{"formula": "TaPd2Cu", "sg": "I4/mmm", "xc": "DFT (r2SCAN)", "quadrupole coupling size (Pd) [MHz]": 34.2, "highest NQR line (Pd) [MHz]": 10.3, "field gradient Vzz (Cu) [×10²¹ V/m²]": -1.10, "field gradient's asymmetry (Cu)": 0.00, "quadrupole coupling size (Cu) [MHz]": 5.88, "highest NQR line (Cu) [MHz]": 2.94}